First-principles data

With HSE06, we obtain for CV2 (No. 164) a DOS near EF (about ±0.2 eV) of 0.324 states/eV per atom and a mean Fermi velocity ⟨vF⟩ of 2.788 10⁵ m/s. Calculations on the (110) rock-salt americium monophosphide surface (d_slab = 11.9 Å) with PBEsol+SOC yield a DOS near EF (about ±0.2 eV) of 1.859 states/eV per atom, a maximum local spin moment of 5.950 μ_B and a largest orbital moment magnitude on any atom of 1.200 μ_B. With HISS, we obtain for Ba4Rh2AuZn (P-6m2) a DOS near EF (about ±0.2 eV) of 0.614 states/eV per atom. Calculations on LaIrGa2 (Cmcm) with BEEF-vdW yield a DOS near EF (about ±0.2 eV) of 0.660 states/eV per atom. With PBEsol, we obtain for Ta2Mn3Al (P4/mmm) (-2.4% biaxial strain in the (110) plane) a DOS near EF (about ±0.2 eV) of 0.844 states/eV per atom, a spin polarization near the Fermi level of -70.09 %, a maximum local spin moment of 0.846 μ_B, a strain-induced change in total energy of 20.54 meV per atom and an average in-plane stress (tensile positive) of -10.66 GPa. Calculations on TaW2MoAs4 (Pmm2) (on the lattice of TaW2MoP4) with HSE06 yield a DOS near EF (about ±0.2 eV) of 0.372 states/eV per atom. With SG4, we obtain for Ba4Cu (No. 221) a DOS near EF (about ±0.2 eV) of 1.159 states/eV per atom. With r2SCAN, we obtain for W2CuAl (No. 47) (same cell size and shape as Ti2CuAl) a DOS near EF (about ±0.2 eV) of 0.622 states/eV per atom, a mean Fermi velocity ⟨vF⟩ of 4.496 10⁵ m/s, a Drude ħω_p (rms average over x, y and z) of 5.543 eV and a directionally averaged resistivity–mean free path product of 9.344 10⁻¹⁶ Ω m². With PBEsol, we obtain for V6RuMo (No. 38) a DOS near EF (about ±0.2 eV) of 1.010 states/eV per atom, a VRH shear modulus G of 64.55 GPa, a polycrystalline Young's modulus (Hill) of 177.1 GPa, a ν_VRH of 0.372, a longitudinal sound velocity vl (polycrystalline) of 6.323 km s⁻¹ and a polycrystalline transverse sound velocity of 2.855 km s⁻¹. Calculations on PtPd6Au2 (C2/m) with r2SCAN yield a DOS near EF (about ±0.2 eV) of 1.446 states/eV per atom. Calculations on Nb5Mo3 (No. 123) (20 GPa) with SCAN (remark: doubtful: the k-mesh, or the interpolation on it, may be too coarse) yield a DOS near EF (about ±0.2 eV) of 0.674 states/eV per atom. Calculations on Sr2Cr2OS2F2 (No. 139) (12 GPa) with PBEsol yield a DOS near EF (about ±0.2 eV) of 0.440 states/eV per atom, a spin polarization near the Fermi level of 27.15 % and a maximum local spin moment of 0.979 μ_B. Calculations on Sr2TaZrO6 (No. 148) (same cell size and shape as Ca2TaZrO6) with HSE06 yield a DOS near EF (about ±0.2 eV) of 0.179 states/eV per atom. With PBEsol, we obtain for Mg2PdAl (P63/mmc) a DOS near EF (about ±0.2 eV) of 0.322 states/eV per atom, a VRH shear modulus G of 43.71 GPa, a polycrystalline Young's modulus (Hill) of 111.1 GPa, a stiffness matrix element C11 of 151.9 GPa, a stiffness matrix element C12 of 71.20 GPa and a stiffness matrix element C13 of 46.19 GPa. Calculations on UIr2Ge2 (I4/mmm) (+2% biaxial strain in the (001) plane) with PBEsol+SOC (remark: not the ground state; doubtful) yield a DOS near EF (about ±0.2 eV) of 1.419 states/eV per atom, a maximum local spin moment of 1.474 μ_B and a largest orbital moment magnitude on any atom of 2.528 μ_B. With PBEsol, we obtain for PtAg (No. 166) (5 GPa) a DOS near EF (about ±0.2 eV) of 0.686 states/eV per atom and a mean Fermi velocity ⟨vF⟩ of 5.227 10⁵ m/s. With LDA, we obtain for CuBi2O6 (No. 5) a DOS near EF (about ±0.2 eV) of 0.538 states/eV per atom and a maximum local spin moment of 0.000 μ_B. Calculations on the (001) Mg5Pt6In surface (No. 71) (d_slab = 6.3 Å) with LDA yield a DOS near EF (about ±0.2 eV) of 0.374 states/eV per atom. Calculations on CoCu5 (No. 123) with PBEsol yield a DOS near EF (about ±0.2 eV) of 0.616 states/eV per atom, a spin polarization near the Fermi level of -50.03 %, a VRH shear modulus G of 64.23 GPa, a polycrystalline Young's modulus (Hill) of 172.0 GPa, a stiffness matrix element C11 of 296.4 GPa and a stiffness matrix element C12 of 90.61 GPa. Calculations on CuAlSn2O6 (No. 146) (16 GPa) with OFR2 yield a DOS near EF (about ±0.2 eV) of 0.633 states/eV per atom. With SG4, we obtain for a (001) slab of NbV6Mo2 (slab thickness of about 9 Å, surface indexed in the ordered cell) a DOS near EF (about ±0.2 eV) of 1.384 states/eV per atom. Calculations on Nb3Au2 (No. 139) (-2.4% (001) biaxial strain) with r2SCAN yield a DOS near EF (about ±0.2 eV) of 0.682 states/eV per atom, a strain-induced change in total energy of 18.31 meV per atom and an average in-plane stress (tensile positive) of -6.766 GPa. Calculations on CrPt3 (No. 59) with r2SCAN (remark: not the ground state) yield a DOS near EF (about ±0.2 eV) of 1.307 states/eV per atom, a spin polarization near the Fermi level of 62.49 % and a maximum local spin moment of 2.767 μ_B. As measured, CrPt3 (Pm-3m) has an ordered moment of 2.22 μB (for Cr, 300 K, ordered alloy). Calculations on CoNi2Ga (No. 123) (-1% (001) biaxial strain) with AM05 yield a DOS near EF (about ±0.2 eV) of 1.075 states/eV per atom, a mean Fermi velocity ⟨vF⟩ of 2.137 10⁵ m/s, a spin polarization near the Fermi level of -62.76 %, a maximum local spin moment of 1.146 μ_B, a strain-induced change in total energy of 1.796 meV per atom and an average in-plane stress (tensile positive) of -2.504 GPa.